When chalcopyrite MgSiP2 is calculated with r²SCAN, the lowest zone-center optical phonon frequency (negative if imaginary) is 133.2 cm^-1, the mean coefficient of linear thermal expansion at room temperature is 3.155 ppm/°C, the macroscopic Grüneisen parameter at room temperature is 0.453, the Cp (300 K) is 82.80 J/(mol K) and the third-law entropy at 298.15 K is 86.80 J/(mol K).
We ran PET-OMAD-S (machine-learned potential) on cubic AlSc3O (space group No. 221) and found that its lowest zone-center optical phonon frequency (negative if imaginary) is 229.8 cm^-1, its mean coefficient of linear thermal expansion at room temperature is 12.09 ppm/°C, its macroscopic Grüneisen parameter at room temperature is 1.620, its Cp (300 K) is 109.20 J/(mol K) and its third-law entropy at 298.15 K is 115.50 J/(mol K).
Experimentally, AlCu3 (phase not stated) has a heat capacity of 97.24 J/(mol K) (290 to 373 K, mean over 17-100 C). We ran PET-OMAD-S (machine-learned potential) on AlCu3 (space group Pmmm) and found that its lowest zone-center optical phonon frequency (negative if imaginary) is 151.3 cm^-1, its mean coefficient of linear thermal expansion at room temperature is 15.57 ppm/°C, its macroscopic Grüneisen parameter at room temperature is 1.954, its Cp (300 K) is 95.12 J/(mol K) and its third-law entropy at 298.15 K is 122.16 J/(mol K).
We ran r²SCAN on monoclinic LuO2 (space group No. 12) and found that its lowest zone-center optical phonon frequency (negative if imaginary) is 101.4 cm^-1, its mean coefficient of linear thermal expansion at room temperature is 6.737 ppm/°C, its macroscopic Grüneisen parameter at room temperature is 1.320, its Cp (300 K) is 59.01 J/(mol K) and its third-law entropy at 298.15 K is 61.86 J/(mol K).
We ran PET-OMAD-S (machine-learned potential) on Nb2WMo (space group Pmmm) and found that its lowest zone-center optical phonon frequency (negative if imaginary) is 149.9 cm^-1, its mean coefficient of linear thermal expansion at room temperature is 6.000 ppm/°C, its macroscopic Grüneisen parameter at room temperature is 1.583, its Cp (300 K) is 94.96 J/(mol K) and its third-law entropy at 298.15 K is 128.24 J/(mol K).
We ran r²SCAN on GeTiO4 (space group Cmmm) and found that its lowest zone-center optical phonon frequency (negative if imaginary) is 143.6 cm^-1, its mean coefficient of linear thermal expansion at room temperature is 5.480 ppm/°C, its macroscopic Grüneisen parameter at room temperature is 1.313, its Cp (300 K) is 107.04 J/(mol K) and its third-law entropy at 298.15 K is 88.14 J/(mol K).
When cubic AuSr2Sb (space group No. 225) is calculated with GGA-PBEsol, the lowest zone-center optical phonon frequency (negative if imaginary) is 44.10 cm^-1, the mean coefficient of linear thermal expansion at room temperature is 19.34 ppm/°C, the macroscopic Grüneisen parameter at room temperature is 1.789, the Cp (300 K) is 101.24 J/(mol K) and the third-law entropy at 298.15 K is 203.12 J/(mol K).
We ran GGA-PBEsol on Hf2MoPt (space group Fm-3m) and found that its lowest zone-center optical phonon frequency (negative if imaginary) is 134.8 cm^-1, its mean coefficient of linear thermal expansion at room temperature is 7.019 ppm/°C, its macroscopic Grüneisen parameter at room temperature is 1.786, its Cp (300 K) is 97.92 J/(mol K) and its third-law entropy at 298.15 K is 147.08 J/(mol K).
We ran GGA-PBEsol on cubic CrMoTa2 (space group No. 225) and found that its lowest zone-center optical phonon frequency (negative if imaginary) is 164.6 cm^-1, its mean coefficient of linear thermal expansion at room temperature is 5.998 ppm/°C, its macroscopic Grüneisen parameter at room temperature is 1.673, its Cp (300 K) is 96.44 J/(mol K) and its third-law entropy at 298.15 K is 125.16 J/(mol K).
When tetragonal ordered AlP0.25As0.75 (space group No. 115) is calculated with PET-OMAD-S (machine-learned potential), the lowest zone-center optical phonon frequency (negative if imaginary) is 78.03 cm^-1, the mean coefficient of linear thermal expansion at room temperature is 3.646 ppm/°C, the macroscopic Grüneisen parameter at room temperature is 0.477, the Cp (300 K) is 43.72 J/(mol K) and the third-law entropy at 298.15 K is 53.14 J/(mol K).
When antiperovskite La3InO (space group Pm-3m) is calculated with GGA-PBEsol, the lowest zone-center optical phonon frequency (negative if imaginary) is 88.03 cm^-1, the mean coefficient of linear thermal expansion at room temperature is 10.11 ppm/°C, the macroscopic Grüneisen parameter at room temperature is 1.409, the Cp (300 K) is 121.60 J/(mol K) and the third-law entropy at 298.15 K is 201.15 J/(mol K).
When L12 Zn3Ti (space group No. 221) is calculated with PET-OMAD-S (machine-learned potential), the lowest zone-center optical phonon frequency (negative if imaginary) is 137.7 cm^-1, the mean coefficient of linear thermal expansion at room temperature is 18.53 ppm/°C, the macroscopic Grüneisen parameter at room temperature is 1.871, the Cp (300 K) is 97.68 J/(mol K) and the third-law entropy at 298.15 K is 136.04 J/(mol K).
We ran PET-OMAD-S (machine-learned potential) on rhombohedral InCuS2 (space group No. 160) and found that its lowest zone-center optical phonon frequency (negative if imaginary) is 38.17 cm^-1, its mean coefficient of linear thermal expansion at room temperature is 8.368 ppm/°C, its in-plane (⊥ c) coefficient of linear thermal expansion at room temperature is 6.079 ppm/°C, its linear thermal expansivity along c at room temperature is 12.95 ppm/°C, its macroscopic Grüneisen parameter at room temperature is 0.906 and its Cp (300 K) is 92.64 J/(mol K).
When hexagonal AgPd (space group No. 187) is calculated with r²SCAN, the lowest zone-center optical phonon frequency (negative if imaginary) is 76.99 cm^-1, the mean coefficient of linear thermal expansion at room temperature is 14.17 ppm/°C, the in-plane (⊥ c) coefficient of linear thermal expansion at room temperature is 14.18 ppm/°C, the linear thermal expansivity along c at room temperature is 14.15 ppm/°C, the macroscopic Grüneisen parameter at room temperature is 2.397 and the Cp (300 K) is 50.32 J/(mol K).
We ran r²SCAN on Nb3Cu (space group Cmmm) and found that its lowest zone-center optical phonon frequency (negative if imaginary) is 92.39 cm^-1, its mean coefficient of linear thermal expansion at room temperature is 8.361 ppm/°C, its macroscopic Grüneisen parameter at room temperature is 1.744, its Cp (300 K) is 97.96 J/(mol K) and its third-law entropy at 298.15 K is 134.36 J/(mol K).
When tetragonal ZrHfCN (space group No. 123) is calculated with GGA-PBEsol, the lowest zone-center optical phonon frequency (negative if imaginary) is 187.2 cm^-1, the mean coefficient of linear thermal expansion at room temperature is 5.804 ppm/°C, the in-plane (⊥ c) coefficient of linear thermal expansion at room temperature is 5.984 ppm/°C, the linear thermal expansivity along c at room temperature is 5.444 ppm/°C, the macroscopic Grüneisen parameter at room temperature is 1.725 and the Cp (300 K) is 77.76 J/(mol K).